First-principles data

compound & space group & method & volume [Å³ per atom] \\
\hline
MgIn2SiTeSe3 & #8 & PET-OMat-S (machine-learned potential) & 29 \\
Cu16InB15S32 & #81 & B3LYP & 15 \\
TaAs (tantalum monoarsenide) & #109 & PBEsol & 17 \\
barium thorium vanadium oxide BaThV2O6 & #11 & r2SCAN+U & 12 \\
intermetallic Ru2HfGa & #166 & r2SCAN & 15 \\
zirconium lead boride Zr10Pb3B16 & #156 & r2SCAN & 13 \\
calcium copper boride CaCu3B & #99 & HSE06 & 14 \\
intermetallic MnCoSn4 & #124 & r2SCAN & 20 \\